First-principles data

| Compound | Theory | Remark | Result |
|---|---|---|---|
| P63/mmc Cr2AlC(0001) on R-3 BaSnF6(11-20) | r²SCAN+rVV10 with HSE06 band edges | this method failed a lab check: a barrier's change between two metals on one substrate | φ_Bn 1.54 eV; φ_Bp 6.21 eV |
| CuMnAs(001) on CdCN₂(011̄2) | r²SCAN+rVV10 with HSE06 band edges | this method failed a lab check: a barrier's change between two metals on one substrate | φ_Bn 1.95 eV; φ_Bp 1.65 eV |
| LaSi₂/N-terminated diamond(110) contact | r²SCAN with HSE06 band edges | this method failed its lab check | φ_Bn 2.26 eV; φ_Bp 3.04 eV |
| Al(001) on a β-gallia-structured Ga₂O₃(010) substrate | r²SCAN+rVV10 with HSE06 band edges | - | φ_Bn 0.25 eV |
| amorphous Zr0.8Sc0.2O1.9 on Ge | r²SCAN with hybrid band edges | a learned potential made the glass; this method failed its lab check | CBM of the insulator relative to the semiconductor 2.372 eV; VBM of the semiconductor relative to the insulator 2.735 eV |
| VRh on In2AsP(110) | r²SCAN with HSE06 band edges | this method failed its lab check | φ_Bn -0.08 eV; φ_Bp 0.83 eV |
| Ni₃Sb/Si(111) contact | r²SCAN with HSE06 band edges | this method failed its lab check | φ_Bn 0.61 eV; φ_Bp 0.51 eV |
| Ca₅Si₃/Si(110) contact | r²SCAN with HSE06 band edges | - | φ_Bn 0.598 eV; φ_Bp 0.521 eV |
| Ta(110) on HfPdSn(110) | r²SCAN+rVV10 with HSE06 band edges | this method failed a lab check: a barrier's change between two metals on one substrate | φ_Bn 0.22 eV; φ_Bp 0.36 eV |
| WSi₂(110) on Na₃As(0001) | r²SCAN+rVV10 with HSE06 band edges | this method failed a lab check: a barrier's change between two metals on one substrate | φ_Bn -0.22 eV; φ_Bp 0.94 eV |
| monolayer PtS2 on Mg(0001) | r²SCAN+rVV10 with HSE06 band edges | the sheet didn't stay whole; this method failed a lab check: a barrier's change between two contacts, against spectra | φ_Bn 1.26 eV; φ_Bp 1.39 eV |
| Y₅Ge₃/Ge(111) contact | r²SCAN with HSE06 band edges | - | φ_Bn 0.524 eV; φ_Bp 0.128 eV |
| TaGe₂(101̄1) on AlN(112̄0) | r²SCAN+rVV10 with HSE06 band edges | this method failed a lab check: a barrier's change between two metals on one substrate | φ_Bn 2.55 eV; φ_Bp 3.09 eV |
| PtSb(101̄0) on SrHfO₃(001) | r²SCAN+rVV10 with HSE06 band edges | this method failed a lab check: a barrier's change between two metals on one substrate | φ_Bn 2.23 eV; φ_Bp 3.51 eV |
| P4/mmm NbRu(111) on Pnma BaCu2S2(100) | r²SCAN+rVV10 with HSE06 band edges | this method failed a lab check: a barrier's change between two metals on one substrate | φ_Bn 0.844 eV; φ_Bp 1.19 eV |
| Na(110) on Ag₃AsSe₃(112̄0) | r²SCAN+rVV10 with HSE06 band edges | this method failed a lab check: a barrier's change between two metals on one substrate | φ_Bn 0.199 eV; φ_Bp 1.15 eV |